Calculated properties

formula; space group; method; ΔE_f [eV atom⁻¹]
trigonal Cu2MnCr2WSr3; P-3m1; r2SCAN meta-GGA; 0.01